Calculated properties

crystal  space group  functional  result
CsRb5BaSi8O20  Pm  r²SCAN  unit-cell volume 610.0 Å³; number of atoms in the cell 35; volume per atom 17.43 Å³
Pd3Cu2Ge  No. 65  MACE-MPA-0 (machine-learned potential)  unit-cell volume (12 atoms) 169.2 Å³